Task: estimate the DFT (r2SCAN) result for Be$_2$NiRu (Fm-3m).
Answer: magnetic moment per formula unit 0.00 μB

Task: estimate the DFT (PBE) result for NaBaPO4 (I-4).
Answer: magnetic moment per formula unit 0.00 μB

Task: estimate the optB88-vdW result for Ti2Cu3 (I4/mmm) (remark: other calculations of this phase find no net moment).
Answer: magnetic moment per formula unit 0.87 μB

Q: What does DFT (r2SCAN) give for ErWC2 (Pnma) (remark: 4f moments left out)?
A: The magnetic moment per formula unit is 0.00 μB.

Q: What does r2SCAN+U give for Cu3SnO4 (C2/m)?
A: The magnetic moment per formula unit is 0.00 μB.

Q: What does r2SCAN+rVV10 give for Li5NSe (P-6m2)?
A: The magnetic moment per formula unit is 0.00 μB.

Task: estimate the DFT (r2SCAN) result for As$_3$Ta (C2/m).
Answer: magnetic moment per formula unit 0.00 μB

Task: estimate the DFT (r2SCAN) result for half-Heusler GeNiZr.
Answer: magnetic moment per formula unit 0.00 μB

Task: estimate the DFT (PBEsol) result for Ca$_2$FeO$_6$Ta (P4/mmm) (remark: another spin order may be lower).
Answer: magnetic moment per formula unit 2.68 μB

Task: estimate the PBE+U result for CoCu$_2$Ni$_9$O$_{16}$ (P-4m2) (remark: another spin order may be lower).
Answer: magnetic moment per formula unit 1.01 μB

Task: estimate the DFT (r2SCAN) result for Ba3Au8 (C2/m).
Answer: magnetic moment per formula unit 0.00 μB

Q: What does DFT (r2SCAN) give for N$_{10}$Zr$_9$ (R3m)?
A: The magnetic moment per formula unit is 0.00 μB.

Task: estimate the hybrid DFT (HSE06) result for PrNiBi (F-43m) (remark: 4f moments left out).
Answer: magnetic moment per formula unit 0.00 μB

Task: estimate the DFT (r2SCAN) result for Ra4SnBi (I4mm).
Answer: magnetic moment per formula unit 0.44 μB

Task: estimate the DFT (r2SCAN) result for Hf$_6$N$_9$Ra$_2$ (P2$_1$/c).
Answer: magnetic moment per formula unit 0.00 μB

Task: estimate the DFT (r2SCAN) result for Pt$_{15}$Se$_{16}$Tc (Fmmm).
Answer: magnetic moment per formula unit 0.00 μB